Compound; Symmetry; Functional; Remark; Result
orthorhombic PdPtSi₂; Pmc2₁, orthorhombic; MACE-MPA-0 (machine-learned potential); -; "conventional cell volume 119.9 Å³; number of atoms in the cell 8"
tetragonal Ge₂Pd₂Th; I4/mmm, tetragonal; PBEsol; -; "conventional cell volume (Z = 2) 184.9 Å³; volume per atom 18.49 Å³"
tetragonal BaCuLaMg₂; P4/mmm, tetragonal; SevenNet-l3i5 (machine-learned potential); -; "conventional cell volume 150.7 Å³; number of atoms in the cell 5; volume per atom 30.14 Å³"
NiCuP; P4/nmm; r²SCAN; -; "conventional cell volume 72.18 Å³; number of formula units Z 2; volume per atom 12.03 Å³"
delafossite CuAlO2; R-3m; revPBE; -; conventional cell volume (hexagonal axes, Z = 3) 125.5 Å³
tetragonal BaO₆PbRu₂; I-42m, tetragonal; LDA; doubtful; "conventional cell volume 243.0 Å³; number of formula units Z 2; volume per atom 12.15 Å³"
tetragonal Al₂BaNiZn; I4mm, tetragonal; HISS; -; conventional cell volume (Z = 2) 216.5 Å³
L21 InPd₂Tm; -; r²SCAN; -; "conventional cell volume 298.6 Å³; number of atoms in the cell 16"
orthorhombic AuRbSe; Cmcm, orthorhombic; r2SCAN+rVV10; -; "conventional cell volume 375.6 Å³; number of formula units Z 4"
trigonal MoPtSeTe₃; P3m1, trigonal; rev-vdW-DF2; -; "conventional cell volume (6 atoms) 146.0 Å³; volume per atom 24.33 Å³"
BaHBrCl; Pm; MACE-MPA-0 (machine-learned potential); -; "conventional cell volume 225.0 Å³; number of formula units Z 2"
tetragonal Ge₅Pb₃Sn₂; I-4m2, tetragonal; PET-OMat-S (machine-learned potential); -; "conventional cell volume 641.7 Å³; number of atoms in the cell 20"